Sb3AsTe6 [P21/m] / r2SCAN + SOC (remark: The undoped crystal's own electrons and holes change the coefficient by 10 μV/K or more up to 10¹⁹ per cm³ at 300 K, up to 10²⁰ at 600 K and up to 10²⁰ at 900 K, and the second set's often at heavier doping and lower temperature too. Those values, of which some even have their sign reversed, hang on the gap, and on giving electrons and holes the same relaxation time. r2SCAN usually makes a gap too narrow. HSE06 gives these bands a gap of 0.28 eV) / undoped thermopower S at room temperature with relaxation time inversely proportional to the DOS: -218 μV K⁻¹ / undoped thermopower S at 600 K with relaxation time inversely proportional to the DOS: -128 μV K⁻¹ / undoped thermopower S at 900 K with relaxation time inversely proportional to the DOS: -95 μV K⁻¹
SrTe2 [I4/mcm], absolute temperature 300 K / r2SCAN+rVV10 / grain-interior phonon thermal conductivity parallel to a at 100 nm grain size: 1.6 W/m·K / κ_L along b in a single 100 nm grain: 1.6 W/m·K / κ_L along c in a single 100 nm grain: 1.4 W/m·K
Ga2BP3 [P3m1] / PET-OMat-S (machine-learned potential) / bulk modulus B_0: 94 GPa
2D heterostructure PdSe2/MoSe2 / r2SCAN+rVV10 / binding energy per unit area: 16.15 meV Å⁻² / van der Waals gap: 3.354 Å / interface dipole: 0.029 eV
Mn2GeI6 [P-31m] / rVV10 (remark: not the ground state; without LO-TO splitting) / top zone-centre optical mode: 166 1/cm
Mg5(BO3)3F [Pnma], interstitial H atom / r2SCAN with HSE06 band edges / ε(+1/-1) − E_v: 4.11 eV / E_c − ε(+1/-1): 3.16 eV
CsS2IO8 [C2/m] / DFT-r2SCAN / m_e* along b: 0.33 m0 / electron effective mass m_e* at 9° from the (001) normal: 4.7 m0 / m_e* at 9° from a: 25 m0
LuWN2 [Pnma], (110) slab / r2SCAN+rVV10 / surface formation energy: 2.77 J m⁻²